Simulation summary

When ZrNb8 [I4/mmm] is calculated with r2SCAN, harmonic, at constant volume, the harmonic vibrational heat capacity at 298 K calculated with r2SCAN is 216.0 J/(mol K).